Calculated properties

Q: What does PBE give for C15 Pt<sub>2</sub>Sr?
A: The unit cell volume (24 atoms) is 489.4 Å³ and the volume per atom is 20.39 Å³.

Task: estimate the MACE-MPA-0 (machine-learned potential) result for Co2NiPtGe2Si2 in Pmm2 (remark: doubtful).
Answer: conventional cell volume (Z = 1) 104.6 Å³

Q: What does r2SCAN give for MgY in Cmmm?
A: The unit-cell volume is 557.6 Å³ and the number of atoms in the cell is 20.

Task: estimate the MACE-MPA-0 (machine-learned potential) result for Ni2Cu3Ag3Al2 in Pm.
Answer: volume of the conventional unit cell 142.6 Å³, number of formula units Z 1 and volume per atom 14.26 Å³

Task: estimate the EAM (force field) result for MoTa<sub>6</sub> in I4/mmm.
Answer: cell volume V (Z = 2) 246.7 Å³

Task: estimate the MEAM (force field) result for Bh CoPt in P-6m2.
Answer: unit cell volume (Z = 1) 27.27 Å³

Task: estimate the r2SCAN result for orthorhombic NiMnSi.
Answer: conventional cell volume 143.6 Å³ and number of formula units Z 4

Task: estimate the r2SCAN result for Ru<sub>2</sub>GdCP in Cmcm.
Answer: cell volume V 294.4 Å³ and number of atoms in the cell 20